Calculations on RbK₂TiBr₆ [#1] with r2SCAN+U+rVV10 yield a total spin moment of 1.0 μB per formula unit.
Calculations on Tb₄Fe₂₉Si₅ [#12] with DFT (r2SCAN) (remark: 4f moments left out) yield a magnetic moment of 69.27 μB/formula unit.
With r2SCAN+U+rVV10, we obtain for CoMn5O12 [C2/m] a magnetic moment of 16.00 μB per formula unit.
Calculations on Ag2CdSnTe4 [I-4] with DFT (r2SCAN) yield a total spin moment of 0.00 μB/formula unit.
Calculations on LiSrCu [#12] with DFT (r2SCAN) yield a magnetic moment of 0.00 μB/formula unit.
Calculations on SrMg2Pd [Cmcm] with r2SCAN+rVV10 yield a net moment per formula unit of 0.00 μB.
Calculations on Fe₃Ni₄Pd [#65] with WC (remark: another spin order may be lower) yield a net moment m per formula unit of 11.12 Bohr magnetons.
Calculations on Mn8Ga3Ge [Amm2] with DFT (r2SCAN) (remark: another spin order may be lower) yield a net magnetic moment of 29.16 μB/formula unit.
Calculations on Tl₃YbCl₆ [#14] with r2SCAN+rVV10 yield a net moment per formula unit of 0.00 μB.
Calculations on Mn₅SeTe₄ [#119] with DFT (r2SCAN) (remark: not the ground state) yield a net moment m per formula unit of 25.0 Bohr magnetons.
With DFT (r2SCAN), we obtain for BeB₂O₄ [#6] a magnetic moment of 0.00 μB/formula unit.
With hybrid DFT (HSE06), we obtain for Er2Hf2O7 [Fd-3m] (remark: 4f moments left out) a total spin moment of 0.00 μB/formula unit.
With r2SCAN+rVV10, we obtain for Sr2CuO2Br2 [I4/mmm] (remark: in its own antiferromagnetic order) a magnetic moment per formula unit of 0.00 μB.
With r2SCAN+rVV10, we obtain for Cs₂ZrF₆ [#164] a magnetic moment per formula unit of 0.00 μB.
With DFT (r2SCAN), we obtain for Ti₆CuGa [#210] (remark: the magnetic order is undecided) a magnetic moment of 0.52 μB/formula unit.
With r2SCAN+rVV10, we obtain for EuS3 [Aea2] (remark: the magnetic order is undecided) a magnetic moment of 7.0 μB per formula unit.
With DFT (r2SCAN), we obtain for In2Ga3O6N [R3m] a total magnetic moment per formula unit of 0.00 μB.
Calculations on FePt [#51] with AM05+SOC yield a magnetic moment per formula unit of 0.00 μB.
With DFT (r2SCAN), we obtain for Ru₂GaGe [#4] a total spin moment per formula unit of 0.00 μB.
With r2SCANh, we obtain for BaCu₄S₄ [#164] a net magnetic moment of 0.00 μB per formula unit.
With r2SCAN+rVV10, we obtain for rock salt NiO a magnetic moment of 0.00 μB/formula unit.
Calculations on PtRe2O6 [P-31m] with DFT (r2SCAN) yield a total spin moment per formula unit of 0.00 μB.
With DFT (r2SCAN), we obtain for Ni₈Ag [#139] (remark: another spin order may be lower) a magnetic moment of 5.65 μB per formula unit.
Calculations on Fe₅CoGa₂ [#160] with DFT (r2SCAN) yield a net magnetic moment of 13.98 μB per formula unit.